Compound	Symmetry	Case	Functional	Remark	Volume [Å^3/atom]
gamma-InSe	R3m	-	HSE	-	32.3
Cu2AgS2O10	C2/m	-	PET-OMat-S (machine-learned potential)	-	13.6
Ca3Y2P4	C2/c	-	r²SCAN	-	25.3
C18H17NO2S	P2_1	-	r2SCAN+rVV10	-	9.3
Eu2Zn2GeSn	P-6m2	-	HSE	doubtful: it relaxed to a cell whose proportions differ from the given one's by over 8%	25.8
Sn2Zn3Y3	Cmcm	-	r²SCAN	-	22.8
MgTiSnO2(AsO4)2	P-1	-	r2SCAN+rVV10	-	12.5
AlIr2Ti	Fm-3m	-	TM	-	14.2
MgPt2Si2	C2/m	-	r2SCAN+rVV10	-	16.4
MoWFeBa3O9	P4mm	-	r²SCAN	-	13.5
Sr2Se3	I41md	at 1 GPa	mBEEF	-	28.6
Al4P3As	R3m	under an applied pressure of 4 GPa	GGA-PBEsol	-	20.1
Sn25In2S51	P3	-	HSE06+D3	-	21.7
Pt2Mo3W3	P-4m2	-	LDA	-	15.0
Pt6B	C2/c	-	r²SCAN	-	14.4
AlZrMg2B8	Pm	-	r²SCAN	-	9.5
AuNiS2	P6_3/mmc	-	r²SCAN	-	17.6
Ga5BeMg3	P321	-	r²SCAN	-	17.2
Ga2InN3	Imm2	-	r²SCAN	-	12.7
AlInPbF6	P312	-	PET-MAD-S 1.6 (machine-learned potential)	-	17.8
Nb4Ba4O11	P4/mmm	-	r²SCAN	-	14.5
CdBe2F6	C2/c	-	r²SCAN	-	12.6
CdCs2Cl2Br2	I4/mmm	-	r2SCAN+D3(BJ)-ATM	-	35.3
InPO2S2	P1	-	WC	-	20.2
Sr7H12Br2	P-6	-	r²SCAN	-	16.7
Fe2GeSi	P4/mmm	-	r²SCAN	-	10.9
Al2Te2S	Cc	-	r2SCAN+rVV10	-	28.8
MgLaSr	I4mm	-	r²SCAN	-	38.6
AlAu2Mg	P4/mmm	-	GGA-PBEsol	-	16.5
Zn3Pd2NiSc6	Cmmm	-	GGA-PBEsol	-	17.3
Pd7Sc4Ge6	Im-3m	-	r²SCAN	-	16.6
MoYSe3	P-1	-	r2SCAN+rVV10	-	24.6